First-principles data

Tl3La(BO3)4 (space group R32); r2SCAN meta-GGA; volume per atom 12.4 Å^3/atom
ScSi (space group Pnma); r2SCAN meta-GGA; volume per atom 18.1 Å^3/atom